Simulation summary

## Sn3GeSSe7 (Cm)
HSE06+D3 results
unit cell volume: 609.6 Å³
number of atoms in the cell: 24

## HgLi2SiO4 (Pmn21)
DFT-HSE06 results
unit cell volume (16 atoms): 179.7 Å³
volume per atom: 11.23 Å³

## GaVO4 (Cmcm)
PET-OMAD-S (machine-learned potential) results
unit cell volume (Z = 4): 276.0 Å³
volume per atom: 11.50 Å³

## cesium graphite (CsC8) (P6/mmm)
MACE-MPA-0 (machine-learned potential) results
unit cell volume: 125.6 Å³
number of formula units Z: 1

## 1T-niobium ditelluride
r²SCAN+rVV10 results
unit cell volume: 81.99 Å³
number of atoms in the cell: 3
volume per atom: 27.33 Å³

## Ag2CdGeS2Te2 (C2)
TM results
unit cell volume: 409.2 Å³
number of formula units Z: 2

## Bi2O5 (Cmmm)
DFT-PBEsol results
unit cell volume (Z = 2): 237.2 Å³
volume per atom: 16.94 Å³

## MoCrRe2O12 (I4/mmm)
DFT-PBE results
unit cell volume (Z = 2): 423.2 Å³

## InScSSe (R3m)
SCAN+rVV10 results
unit cell volume (hexagonal axes): 291.4 Å³
number of formula units Z: 3

## Bi2CaO6 (P-31m)
DFT-r2SCAN results
unit cell volume (Z = 1): 132.6 Å³

## PtNi3GeSi3 (Pm)
DFT-PBE results
unit cell volume (Z = 1): 107.4 Å³

## GeTiO4 (P321)
MACE-MPA-0 (machine-learned potential) results
unit cell volume: 242.1 Å³
number of atoms in the cell: 12
volume per atom: 20.17 Å³